crystal	space group	method	result
Rb₃Ho₂BiS₆	#12	r2SCAN+rVV10	electron DOS effective mass 1.3 m0; NC (300 K) 3.6e+19 cm^-3; energy separation between the two lowest conduction bands 0.37 eV; mh* 1.5 m0; hole DOS mass mdh 6.0 m0; effective density of states at the valence band edge at 300 K 3.7e+20 cm^-3
Y2ScIn2	P4/mbm	r²SCAN	net spin moment 0.00 Bohr magnetons per atom